First-principles data

formula, symmetry, theory, remark, result
La3CuSiS7, P63, r²SCAN, signs depend on the cell's orientation, piezoelectric constant d14 1.4 pC/N; piezoelectric constant d15 5.8 pC/N; piezoelectric constant d31 5.3 pC/N; piezoelectric constant d33 -9.2 pC/N
ZnIn2Se2S2, C2, r2SCAN+rVV10 and r2SCAN, signs depend on the cell's orientation, piezoelectric constant d34 6.1 pC/N; piezoelectric constant d36 -2.7 pC/N
Na6ZnS4, P63mc, r²SCAN, signs depend on the cell's orientation, piezoelectric constant d15 6.6 pC/N; piezoelectric constant d31 4.5 pC/N; piezoelectric constant d33 -11.7 pC/N
Sm3FeAlS7, P63, r2SCAN and PBEsol+U, signs depend on the cell's orientation, piezoelectric constant d14 -1.1 pC/N; piezoelectric constant d15 3.1 pC/N; piezoelectric constant d31 6.5 pC/N; piezoelectric constant d33 -18.6 pC/N
Sr3CaSn4O12, Pm, r²SCAN, signs depend on the cell's orientation, piezoelectric constant d11 -0.9 pC/N; piezoelectric constant d12 1.0 pC/N; piezoelectric constant d13 -0.1 pC/N; piezoelectric constant d15 -1.1 pC/N; piezoelectric constant d24 -1.5 pC/N; piezoelectric constant d26 -1.3 pC/N
CoW2Cl10, Cc, r2SCAN+U+rVV10 and HSE06, signs depend on the cell's orientation, piezoelectric constant d11 -0.3 pC/N; piezoelectric constant d12 -0.1 pC/N; piezoelectric constant d13 0.0 pC/N; piezoelectric constant d15 0.1 pC/N; piezoelectric constant d24 0.3 pC/N; piezoelectric constant d26 -0.5 pC/N
TaNiGa, F-43m, r²SCAN, signs depend on the cell's orientation, piezoelectric constant d14 2.1 pC/N
Ga2Te2S, Imm2, r2SCAN+rVV10 and r2SCAN, signs depend on the cell's orientation, piezoelectric constant d15 8.5 pC/N; piezoelectric constant d24 14.6 pC/N; piezoelectric constant d31 0.9 pC/N; piezoelectric constant d32 -0.6 pC/N; piezoelectric constant d33 3.7 pC/N
Mn2FeGaO6, P1, r2SCAN+U and HSE06, signs depend on the cell's orientation, piezoelectric constant d11 0.3 pC/N; piezoelectric constant d12 -0.5 pC/N; piezoelectric constant d13 0.2 pC/N; piezoelectric constant d14 0.0 pC/N; piezoelectric constant d15 -9.6 pC/N; piezoelectric constant d16 6.2 pC/N
MgBeS2, I-42d, r²SCAN, signs depend on the cell's orientation, piezoelectric constant d14 1.9 pC/N; piezoelectric constant d36 7.2 pC/N
Bi4V2O11, Cm, r²SCAN, signs depend on the cell's orientation, piezoelectric constant d11 -19.9 pC/N; piezoelectric constant d12 -5.5 pC/N; piezoelectric constant d13 -8.8 pC/N; piezoelectric constant d15 22.6 pC/N; piezoelectric constant d24 28.8 pC/N; piezoelectric constant d26 -14.3 pC/N
Mn3SiS2F6, C2, r2SCAN+U and HSE06, signs depend on the cell's orientation, piezoelectric constant d34 -5.5 pC/N; piezoelectric constant d36 4.3 pC/N
SbO2F, Cc, r²SCAN, signs depend on the cell's orientation, piezoelectric constant d11 1.0 pC/N; piezoelectric constant d12 -0.1 pC/N; piezoelectric constant d13 -0.3 pC/N; piezoelectric constant d15 -2.6 pC/N; piezoelectric constant d24 2.7 pC/N; piezoelectric constant d26 5.0 pC/N
NdPO4, P6222, r²SCAN, signs depend on the cell's orientation, piezoelectric constant d14 -0.7 pC/N
CeB4O6(OH)2Cl, Cc, r2SCAN+U and HSE06, signs depend on the cell's orientation, piezoelectric constant d31 -0.2 pC/N; piezoelectric constant d32 -0.8 pC/N; piezoelectric constant d33 1.5 pC/N; piezoelectric constant d35 -1.0 pC/N
AgInAl4Te8, C2, r2SCAN+rVV10 and r2SCAN, signs depend on the cell's orientation, piezoelectric constant d34 -3.4 pC/N; piezoelectric constant d36 -0.8 pC/N